Simulation summary

ZrAsO4 in Cm, monoclinic by DFT-r2SCAN (remark: signs depend on the cell's orientation) -> Pockels coefficient (r33) -3.48 pm/V, Pockels coefficient (r11) 1.76 pm/V, Pockels coefficient (r31) -1.63 pm/V, Pockels coefficient (r53) -1.48 pm/V, Pockels coefficient (r13) -1.32 pm/V, Pockels coefficient (r62) -0.96 pm/V
MgBi4O8 in P1, triclinic by DFT-r2SCAN (remark: signs depend on the cell's orientation) -> Pockels coefficient (r62) -2.41 pm/V, Pockels coefficient (r41) -1.99 pm/V, Pockels coefficient (r52) -1.61 pm/V, Pockels coefficient (r21) 1.45 pm/V, Pockels coefficient (r53) -1.31 pm/V, Pockels coefficient (r12) -1.24 pm/V
Al2TiO5 (dialuminium titanium pentaoxide) in Cmc21, orthorhombic by DFT-r2SCAN (remark: signs depend on the cell's orientation) -> Pockels coefficient (r51) -2.75 pm/V, Pockels coefficient (r33) -2.52 pm/V, Pockels coefficient (r42) -1.14 pm/V, Pockels coefficient (r13) -0.57 pm/V, Pockels coefficient (r23) -0.57 pm/V
Ca3MoN4 in Pmn21 by DFT-r2SCAN (remark: signs depend on the cell's orientation) -> Pockels coefficient (r33) 1.64 pm/V, Pockels coefficient (r13) -1.33 pm/V, Pockels coefficient (r23) -0.95 pm/V, Pockels coefficient (r51) -0.78 pm/V, Pockels coefficient (r42) -0.20 pm/V
half-Heusler lithium zinc antimonide by DFT-r2SCAN (remark: signs depend on the cell's orientation) -> Pockels coefficient (r41) 7.01 pm/V
KNdSiS4 in P21 by r2SCAN and r2SCAN+rVV10 (remark: signs depend on the cell's orientation) -> Pockels coefficient (r22) -1.17 pm/V, Pockels coefficient (r32) 1.13 pm/V, Pockels coefficient (r12) 1.09 pm/V, Pockels coefficient (r52) -0.72 pm/V, Pockels coefficient (r43) 0.43 pm/V, Pockels coefficient (r61) 0.28 pm/V
La2Si2O7 (lanthanum pyrosilicate) in P1, triclinic by DFT-r2SCAN (remark: signs depend on the cell's orientation) -> Pockels coefficient (r12) 0.55 pm/V, Pockels coefficient (r31) 0.43 pm/V, Pockels coefficient (r53) 0.35 pm/V, Pockels coefficient (r32) 0.34 pm/V, Pockels coefficient (r61) 0.20 pm/V, Pockels coefficient (r63) 0.19 pm/V
TiSnO4 in Cm by DFT-r2SCAN (remark: signs depend on the cell's orientation) -> Pockels coefficient (r23) 2.69 pm/V, Pockels coefficient (r31) 0.73 pm/V, Pockels coefficient (r21) -0.39 pm/V, Pockels coefficient (r53) 0.12 pm/V
BeMgTe2 in I-42d, tetragonal by r2SCAN and r2SCAN+rVV10 (remark: signs depend on the cell's orientation) -> Pockels coefficient (r63) -0.65 pm/V, Pockels coefficient (r41) -0.49 pm/V
Zn2MoO7Se in P21, monoclinic by DFT-r2SCAN (remark: signs depend on the cell's orientation) -> Pockels coefficient (r32) 2.12 pm/V, Pockels coefficient (r43) 1.06 pm/V, Pockels coefficient (r52) 0.94 pm/V, Pockels coefficient (r41) 0.75 pm/V, Pockels coefficient (r12) 0.64 pm/V, Pockels coefficient (r63) 0.57 pm/V
C4H14Cl2NO8Sm in P21, monoclinic by r2SCAN and r2SCAN+rVV10 (remark: signs depend on the cell's orientation) -> Pockels coefficient (r22) -0.95 pm/V, Pockels coefficient (r61) 0.71 pm/V, Pockels coefficient (r63) 0.46 pm/V, Pockels coefficient (r43) -0.33 pm/V, Pockels coefficient (r32) 0.30 pm/V, Pockels coefficient (r52) 0.22 pm/V
Au3P11 in Cm, monoclinic by DFT-r2SCAN (remark: signs depend on the cell's orientation) -> Pockels coefficient (r33) 1.49 pm/V, Pockels coefficient (r42) -1.25 pm/V, Pockels coefficient (r11) 1.04 pm/V, Pockels coefficient (r23) -0.65 pm/V, Pockels coefficient (r13) 0.65 pm/V, Pockels coefficient (r62) -0.15 pm/V
Be3ZnTe4 in P-43m, cubic by DFT-r2SCAN (remark: signs depend on the cell's orientation) -> Pockels coefficient (r41) -0.75 pm/V